Nowotny–Juza LiZnAs by HSE06, on the structure from r2SCAN+rVV10, of the electrons alone, at long wavelengths -> birefringence Δn calculated with HSE06 0.000, HSE06 refractive index 3.096
NaGa(SeO3)2 in Pnma by HSE06, on the structure from r2SCAN, of the electrons alone, at long wavelengths -> birefringence Δn calculated with HSE06 0.100, HSE06 refractive index 1.791
NaSbF4 in P2/c by HSE06, on the structure from r2SCAN, of the electrons alone, at long wavelengths -> birefringence Δn calculated with HSE06 0.061, HSE06 refractive index 1.439
CaInSbTe in P3m1 by HSE06, on the structure from r2SCAN+rVV10, of the electrons alone, at long wavelengths -> birefringence Δn calculated with HSE06 0.164, HSE06 refractive index 3.110